Computed values

Within PBEsol+DMFT, RhCo4 (space group I4/m) is found to have a Sommerfeld coefficient of 53.25 mJ/(mol K²). Within PBEsol+DMFT, TaFe₂P₂ (space group P3̄m1, No. 164) is found to have a Sommerfeld coefficient of 16.745 mJ/(mol K²). MoCo₃ (space group Pmmn, No. 59) was studied in PBEsol+DMFT, where its Sommerfeld coefficient equals 22.392 mJ/(mol K²). Within PBEsol+DMFT, RuRhPt₂Al₄(110) surface (space group P4mm, No. 99) (4.3 Å thin film) is found to have a Sommerfeld coefficient of 17.464 mJ/(mol K²). Within PBEsol+DMFT, SrFeAl₂ (space group Cmcm, No. 63) (remark: not the ground state) is found to have a Sommerfeld coefficient of 31.704 mJ/(mol K²). Within PBEsol+DMFT, Sc2TiC2 (space group C2/m) is found to have a Sommerfeld coefficient of 5.255 mJ/(mol K²). WTiO₄ (space group Imm2, No. 44) was studied in PBEsol+DMFT, where its Sommerfeld coefficient equals 4.770 mJ/(mol K²). Within PBEsol+DMFT, LaMo₂Si₂C (space group P4/mmm, No. 123) (uniaxially strained by +0.8% along [110]) is found to have a Sommerfeld coefficient of 8.052 mJ/(mol K²). Within PBEsol+DMFT, hcp Co (space group P63/mmc) (+1.5% shear strain between [1-100] and [0001]) is found to have a Sommerfeld coefficient of 12.96 mJ/(mol K²). In the lab, unstrained Co (P63/mmc) shows a Sommerfeld coefficient of 4.5 mJ/(mol K²). ZrV₂C₂ (space group Immm, No. 71) (at the lattice parameters of ZrTa₂C₂) was studied in PBEsol+DMFT, where its Sommerfeld coefficient equals 6.675 mJ/(mol K²). Within PBEsol+DMFT, ScNbC₂ (space group R3̄m, No. 166) (at the lattice parameters of TiNbC₂) is found to have a Sommerfeld coefficient of 1.368 mJ/(mol K²). TlCuBiCl₆(100) surface (space group C2, No. 5) (3.5 Å thin film) was studied in PBEsol+DMFT, where its Sommerfeld coefficient equals 20.331 mJ/(mol K²). Within PBEsol+DMFT, Pt₄NiAl₂Ge₃ (space group Amm2, No. 38) is found to have a Sommerfeld coefficient of 8.63 mJ/(mol K²). YCo4Ga (space group F-43m) was studied in PBEsol+DMFT, where its Sommerfeld coefficient equals 81.30 mJ/(mol K²). Within PBEsol+DMFT, Zr₂Nb₂CoIrSi₄ (space group C222, No. 21) is found to have a Sommerfeld coefficient of 35.82 mJ/(mol K²). Within PBEsol+DMFT, RuSn₂ (space group I4/mcm, No. 140) (biaxial ε∥ = -1.6%, (100) plane) is found to have a Sommerfeld coefficient of 5.391 mJ/(mol K²). niobium carbide (NbC) (space group P6̄m2, No. 187) was studied in PBEsol+DMFT, where its Sommerfeld coefficient equals 4.296 mJ/(mol K²). As measured, NbC (Fm-3m) has a Sommerfeld coefficient of 2.6 mJ/(mol K²) (low-temperature specific heat). Fe3Al2Si (space group P-3m1) (+1% biaxial strain in the (0001) plane) was studied in PBEsol+DMFT, where its Sommerfeld coefficient equals 22.062 mJ/(mol K²). Within PBEsol+DMFT, NiCo₆Ge (space group P6̄m2, No. 187) (biaxial ε∥ = -1.5%, (0001) plane) is found to have a Sommerfeld coefficient of 78.632 mJ/(mol K²). Within PBEsol+DMFT, WRh₃ (space group I4/mmm, No. 139) (5 GPa) is found to have a Sommerfeld coefficient of 12.132 mJ/(mol K²). MgZr₂Rh (space group P4mm, No. 99) (uniaxially strained by +0.5% along [110]) was studied in PBEsol+DMFT, where its Sommerfeld coefficient equals 4.228 mJ/(mol K²). SrZrCo₂ (space group P4/mmm, No. 123) (at the lattice parameters of CaZrCo₂) was studied in PBEsol+DMFT, where its Sommerfeld coefficient equals 13.412 mJ/(mol K²). NbCu₂Al (space group P4/mmm, No. 123) was studied in PBEsol+DMFT, where its Sommerfeld coefficient equals 5.832 mJ/(mol K²). WCo₄Al(101̄0) surface (space group P3̄m1, No. 164) (12.0 Å thin film) was studied in PBEsol+DMFT, where its Sommerfeld coefficient equals 46.860 mJ/(mol K²). Within PBEsol+DMFT, CdCo2P2 (space group I4/mmm) (+1.5% biaxial strain in the (100) plane) is found to have a Sommerfeld coefficient of 13.035 mJ/(mol K²). Sc₂TiO (space group P6₃/mmc, No. 194) (biaxial ε∥ = +2%, (0001) plane) was studied in PBEsol+DMFT, where its Sommerfeld coefficient equals 9.372 mJ/(mol K²). Within PBEsol+DMFT, Ca₂MgCo₂ (space group Immm, No. 71) (at the lattice parameters of Ca₂MgRh₂) is found to have a Sommerfeld coefficient of 47.505 mJ/(mol K²). DyCuNiGe2 (space group I-4m2) was studied in PBEsol+DMFT, where its Sommerfeld coefficient equals 4.825 mJ/(mol K²). Within PBEsol+DMFT, Ti₂VC₂N (space group C2/m, No. 12) is found to have a Sommerfeld coefficient of 6.720 mJ/(mol K²). A (010)-oriented slab of Ti₄Fe₂As₃ (film thickness ca. 11 Å, Miller–Bravais indices {10-10} in the hexagonal parent, Hf substitution at the outermost Ti positions) was studied in PBEsol+DMFT, where its Sommerfeld coefficient equals 46.863 mJ/(mol K²). Within PBEsol+DMFT, Ni₂InSn (space group P6̄m2, No. 187) is found to have a Sommerfeld coefficient of 5.336 mJ/(mol K²). Within PBEsol+DMFT, Zr₃Ni (space group P4/mmm, No. 123) is found to have a Sommerfeld coefficient of 7.700 mJ/(mol K²).